First-principles data

Within DFT (PBEsol), Ti3Pt2NiSi3 [P3m1] (-2% [11-20] uniaxial strain) is found to have a volume per atom of 15.6 A^3/atom.

A native O interstitial (O_i) in a-In40O60 was studied in HSE06 hybrid DFT (remark: this method failed its lab check; a learned potential made the glass; often metastable), where its standard deviation of the (0/-1) charge transition level above the VBM across sites equals 0.29 eV.

BiN2F3 [P21/m] was studied in r2SCAN+rVV10 shifted to the HSE06 gap, where its long-wavelength index of refraction equals 1.59, its optical dielectric constant equals 2.53, its refractive index at a wavelength of 589 nm equals 1.61, its long-wavelength Δn equals 0.132, its optical anisotropy Δn (589 nm) equals 0.139 and its Abbe no. equals 45.

Within r2SCAN+rVV10, Mg2Ti3O8 [P31c] is found to have a bulk modulus B of 135 GPa.

Within r2SCAN meta-GGA, Li2La2Ge3 [Cmcm] is found to have an average net Bader charge per Li atom of 0.84 e, an average net Bader charge per La atom of 1.41 e and an average net Bader charge per Ge atom of -1.50 e.

Within r2SCAN+rVV10, a film of gadolinium scandate (001) on germanium nitride (10-10) is found to have an interfacial work of separation of 2.34 J/m2, a shortest nearest-neighbour distance across the interface of 1.74 Å and an interface dipole potential step ΔV of -1.03 eV.

CsCeAuTe3 [Cmcm] was studied in r2SCAN+rVV10, where its ΔE_hull equals 1 meV per atom, its E_coh equals 3.89 eV atom⁻¹, its ρ equals 6.68 g cm⁻³ and its formation energy with SOC equals -1.153 eV atom⁻¹.

Ce2CrN3 [Immm] was studied in r2SCAN meta-GGA, where its logarithmic volume derivative of the magnetic moment equals 1.10 and its bulk modulus equals 176 GPa.